monoclinic RbScSe2 (C2/c) by DFT-HSE06 -> theoretical least direct gap 3.21 eV
BaPbO2 (Pm) by DFT-r2SCAN -> energy of formation -2.02 eV per atom